Calculated properties

Compound & Space group & Method & Result \\
\hline
F$_{12}$Li$_5$Ni$_2$ & R3, No. 146 & r2SCAN+U & cell volume (hexagonal axes) 543.8 Å³; number of formula units Z 3 \\
cubic AsB & - & rVV10 & unit cell volume (Z = 4) 113.1 Å³ \\
Rb4Au4Se2TeS & Imm2 & PET-OMat-S (machine-learned potential) & unit cell volume 874.5 Å³; number of formula units Z 2; volume per atom 36.44 Å³ \\
Mn$_3$S$_4$Se$_2$ & P3m1, No. 156 & DFT (r2SCAN) & unit cell volume (9 atoms) 184.0 Å³ \\